DFT-PBE run on HgZnBiCl (P3m1, #156) finished: unit-cell volume = 136.2 Å³, number of formula units Z = 1
DFT-r2SCAN run on CsK3Pd2H4 (P4/mmm, #123) finished: volume of the unit cell = 450.4 Å³, number of atoms in the cell = 20
r2SCAN+D3(BJ) run on hcp cadmium (P6_3/mmc, #194) finished: cell volume = 41.85 Å³, number of atoms in the cell = 2, volume per atom = 20.93 Å³
DFT-PBE run on PrRu2Al2B (P4/mmm, #123) finished: unit cell volume = 100.0 Å³, number of atoms in the cell = 6, volume per atom = 16.67 Å³
DFT-HSE06 run on Ba2SrIn2AsP3 (Cm, #8) finished: unit cell volume = 516.2 Å³, number of atoms in the cell = 18
DFT-PBEsol run on Ta4VB6 (Cmmm, #65) finished: volume of the unit cell (22 atoms) = 225.5 Å³, volume per atom = 10.25 Å³
DFT-r2SCAN run on CsNi4P3 (P4/mmm, #123) finished: volume of the unit cell = 136.2 Å³, number of formula units Z = 1
DFT-r2SCAN run on CaScPt (I4/mmm, #139) finished: unit cell volume (12 atoms) = 287.8 Å³
HSE06+D3(BJ) run on Sb2S2Se (R-3m, #166) finished: unit cell volume (hexagonal axes, 15 atoms) = 356.1 Å³
DFT-PBE run on YPd3N2I2 (Cc, #9) finished: unit cell volume = 744.6 Å³, number of atoms in the cell = 32
DFT-PBEsol run on vanadium monoboride (I4_1/amd, #141) finished: unit cell volume (Z = 8) = 141.5 Å³
PET-MAD-S 1.6 (machine-learned potential) run on Cu (Fm-3m) finished: unit cell volume (4 atoms) = 45.84 Å³
PET-OMat-S (machine-learned potential) run on Y2IrNi (Fm-3m, #225) finished: conventional cell volume = 316.4 Å³, number of formula units Z = 4
r2SCAN-L run on TaWTi2C4 (Pmm2, #25) finished: conventional cell volume (Z = 1) = 87.83 Å³, volume per atom = 10.98 Å³
DFT-r2SCAN run on Ga3AsSb2 (P-4m2, #115) finished: conventional cell volume = 320.9 Å³, number of atoms in the cell = 12
DFT-PBE run on K4PbO4 (P-1, #2) finished: conventional cell volume (Z = 2) = 393.7 Å³
PET-OMAD-S (machine-learned potential) run on CsRbMg2Sb2 (P4mm, #99) finished: volume of the conventional unit cell = 205.4 Å³, number of formula units Z = 1
DFT-PBE run on BaFe12B6 (R-3m) finished: unit-cell volume (hexagonal axes) = 615.6 Å³, number of formula units Z = 3
mBEEF run on tantalum diarsenide (C2/m, #12) finished: cell volume V (Z = 4) = 210.0 Å³
DFT-PBEsol run on NiCuCl6 (R-3) finished: volume of the conventional unit cell (hexagonal axes, Z = 3) = 458.6 Å³, volume per atom = 19.11 Å³
DFT-HSE06 run on BaSrBi2O2Se3 (Cm, #8) finished: volume of the conventional unit cell (Z = 2) = 466.7 Å³
r2SCAN+SOC run on CuZr2As3 (P-4m2, #115) finished: unit-cell volume = 110.7 Å³, number of atoms in the cell = 6
SCAN run on SnGeSi6 (P-42m, #111) finished: volume of the conventional unit cell = 175.5 Å³, number of formula units Z = 1
DFT-PBEsol run on Sr3Al2As4 (C2/m, #12) finished: volume of the unit cell = 466.0 Å³, number of atoms in the cell = 18